DFT results

## Y5Ge2O12 in C2/m
r2SCAN, harmonic results
vibrational entropy at 298 K by r2SCAN: 359 J/(mol K)
highest phonon at Γ without the LO shift by r2SCAN: 681 cm⁻¹
most imaginary phonon (negative, or 0 if there is none) by r2SCAN: 0 cm⁻¹
lowest optical phonon at Γ (negative if imaginary) by r2SCAN: 113 cm⁻¹
mean phonon frequency by r2SCAN: 340 cm⁻¹
zero-point energy by r2SCAN: 63.3 meV per atom

## ZrTa2NbB4 in Pmm2
r2SCAN meta-GGA results
energy above hull: 26 meV/atom
cohesive energy: 7.43 eV/atom
states at Fermi level: 0.23 per eV per atom
unenhanced Sommerfeld coefficient: 4.24 mJ/(mol K²)
density: 10.36 g/cm³
formation energy with spin-orbit coupling: -0.831 eV/atom